Calculated properties

compound, symmetry, theory, result
Sr₂Pt₄GeAs₃, P4̄m2, r²SCAN, imaginary part of the interband dielectric function at 3 eV 7.6; imaginary part of the interband dielectric function at 5 eV 6.9
CaSnN₂, Pna2₁, r²SCAN, E_hull 25 meV atom⁻¹; cohesive energy (E_coh) 4.31 eV/atom; ρ_calc 4.70 g/cm3; formation energy with SOC -0.575 eV/atom